First-principles data

Crystal, Symmetry, System, Functional, Remark, Result
Ga4ZnAs4S, R3m, "Si substituting for Ga, Wyckoff site 3a, x = 0, y = 0, z = 0.6", r2SCAN with HSE06 band edges, -, transition level above valence band (+1/0) 1.42 eV; transition level below conduction band (+1/0) 0.01 eV
ScSiSe3, R-3, Cl on Se's site, DD-RSH-CAM, -, transition level above valence band (+1/-1) 2.09 eV; transition level below conduction band (+1/-1) 0.28 eV
monoclinic gallia, -, Be substituting for Ga next to C substituting for O, PBE0, Be_Ga–C_O(+5) has rearranged away from the named sites; Be_Ga–C_O(+5) may not be converged, transition level above valence band (+5/+3) 2.58 eV
2H-molybdenum(IV) sulfide, -, H interstitial defect, DFT-HSE06, -, transition level above valence band (+1/0) 1.01 eV; transition level below conduction band (+1/0) 0.45 eV
K2NiF4-type C2S, -, Fe substituting for Ca, r2SCAN with HSE06 band edges, -, transition level above valence band (-1/-2) 5.73 eV; transition level below conduction band (-1/-2) 0.40 eV
P4ON6, Pnnm, Cu interstitial defect, DFT-HSE06, further charges may be stable, transition level above valence band (+2/+1) 0.33 eV; transition level below conduction band (+2/+1) 5.69 eV; transition level above valence band (+1/-1) 3.64 eV; transition level below conduction band (+1/-1) 2.38 eV
ferroelectric orthorhombic hafnium dioxide, -, Y substituting for Hf, PBE0, -, transition level above valence band (0/-1) 0.96 eV
Cu2B2SeS3, C2, Mg substituting for Cu, DFT-HSE06, -, transition level above valence band (+1/-1) 2.18 eV; transition level below conduction band (+1/-1) 0.39 eV
Hg3MgTe4, P-43m, Li substituting for Mg, DD-RSH-CAM, further charges may be stable, transition level above valence band (+1/-1) 0.04 eV; transition level below conduction band (+1/-1) 0.98 eV
Cu3SbSe3, Pnma, "Mg substituting for Cu, 8d: 0.1, 0.05, 0.23", r2SCAN with HSE06 band edges, -, transition level above valence band (+1/-1) 1.15 eV; transition level below conduction band (+1/-1) 0.17 eV
NbSeCl3, P2/c, H interstitial defect, DFT-HSE06, -, transition level above valence band (+1/0) 0.75 eV; transition level below conduction band (+1/0) 1.06 eV; transition level above valence band (0/-1) 1.58 eV; transition level below conduction band (0/-1) 0.23 eV
LaBi3Se6, P21/m, "Sn on Bi's site, site 2e at 0.6 0.25 0.15", DD-RSH-CAM, -, transition level above valence band (+1/0) 0.61 eV; transition level below conduction band (+1/0) 0.97 eV; transition level above valence band (0/-1) 0.65 eV; transition level below conduction band (0/-1) 0.94 eV